Computed values

TiRuSi (Pnma), hole carriers
functional: HSE06 + SOC
Seebeck coefficient S at T = 900 K and doping concentration 1e+18 cm⁻³: -8 μV K⁻¹
Seebeck coefficient S at T = 900 K and doping concentration 1e+19 cm⁻³: -6 μV K⁻¹
Seebeck coefficient S at T = 900 K and doping concentration 1e+20 cm⁻³: 6 μV K⁻¹
Seebeck coefficient S at T = 900 K and doping concentration 1e+21 cm⁻³: 62 μV K⁻¹